DFT results

When Al incorporated on the Be sublattice (Al_{Be}) in tetragonal ordered BeGe0.5Si0.5As2 in I-4 (Wyckoff 2c, x = 0, y = 0.5, z = 0.25) is calculated with hybrid DFT (HSE06), the transition level ε(0/+) measured from the VBM is 1.22 eV and the transition level ε(0/+) measured down from the CBM is 0.03 eV. We ran DFT (r2SCAN) on hexagonal Pd5Ca in P6/mmm and found that its Fermi velocity vF (rms) is 0.45 ×10⁶ m/s, its electron–phonon coupling-weighted log-average phonon energy ħω_log is 10 meV, its α²F(ω)/ω-weighted RMS phonon energy is 13 meV, its λ⟨ω²⟩ is 74 meV², its phonon energy at which the cumulative electron-phonon coupling λ(ω) reaches half its total is 10 meV and its maximum phonon energy is 36 meV. When the SbI3 (10-11) [R-3]/CaO2 (001) [I4/mmm] interface is calculated with r2SCAN+rVV10 with HSE06 band edges, the band offset VBM(SbI3) − VBM(CaO2) is 0.27 eV and the band offset CBM(SbI3) − CBM(CaO2) is -2.65 eV. When tetragonal Cu8Ru in I4/mmm is calculated with DFT-PBEsol, the wavenumber of the lowest-lying optical phonon at the Brillouin zone centre (negative if imaginary) is 143.3 1/cm. We ran DFT (r2SCAN) on orthorhombic Nd2LiHO3 in Immm (remark: 4f levels left out) and found that its band gap pressure coefficient is 2.3 meV/GPa, its calculated dE_g/d ln V is -0.34 eV, its calculated change in the smallest direct energy gap per unit volumetric strain is -1.55 eV and its bulk modulus of elasticity is 146 GPa. We ran DFT (r2SCAN) on monoclinic Zn5Mn in Cm and found that its elastic constant C46 is -4.3 GPa. When monoclinic Ga3La2Si2 in C2/m is calculated with DFT (r2SCAN), the ε1 at 633 nm is -3.0 and the imaginary part of the dielectric constant at a wavelength of 633 nm is 26. We ran DFT (r2SCAN) on orthorhombic GaAu2 in Cmc2_1 and found that its bandgap calculated with spin–orbit coupling (SOC) is 0.00 eV.